{"compound": "SrCrF6", "space_group": "P-1", "method": "r²SCAN+U", "cell volume (Z = 1) [Å³]": 98.64, "volume per atom [Å³]": 12.33}
{"compound": "PdCo2PtSn2", "space_group": "P3m1", "method": "r²SCAN+rVV10", "cell volume [Å³]": 93.31, "number of atoms in the cell": 6, "volume per atom [Å³]": 15.55}